First-principles data

PET-MAD-S 1.6 (machine-learned potential) run on B2 HfRu [Pm-3m] finished: volume of the conventional unit cell = 33.98 Å³, number of formula units Z = 1
GGA-PBEsol run on KTlZn2Bi2 [P-3m1] finished: unit cell volume = 183.1 Å³, number of atoms in the cell = 6, volume per atom = 30.51 Å³